Computed values

MgMoO4·H2O (P-1) was studied in DFT (r2SCAN), where its elastic shear modulus equals 31.6 GPa, its Young's modulus equals 79.3 GPa, its Poisson's ratio (μ) equals 0.25, its density ρ equals 3.17 g/cm3, its B equals 51.1 GPa and its universal anisotropy equals 0.83.